First-principles data

| Compound | Symmetry | System | Theory | Remark | Result |
|---|---|---|---|---|---|
| triclinic As₂₆Ga₂₇N | P1 | As self-interstitial | r2SCAN with HSE06 band edges | - | unpaired-spin count for q = +1 0.00; unpaired-spin count for q = 0 1; unpaired-spin count for q = -1 0.00 |
| orthorhombic divanadium pentoxide | Pnma | Cr replacing vanadium, multiplicity 4, Wyckoff letter c, fractional position 0.37, 0.25, 0.02 | r2SCAN+rVV10 with HSE06 band edges | further charges may be stable | unpaired-spin count for q = +1 0.00; unpaired-spin count for q = 0 1 |
| half-Heusler niobium iron antimonide | - | C replacing Sb | r2SCAN with HSE06 band edges | further charges may be stable | unpaired-spin count for q = 0 1; unpaired-spin count for q = -1 0.00 |
| hexagonal La2O3 | P-3m1 | interstitial La | r2SCAN with HSE06 band edges | further charges may be stable | unpaired-spin count for q = +4 1; unpaired-spin count for q = +3 0.00; unpaired-spin count for q = +2 1; unpaired-spin count for q = +1 2 |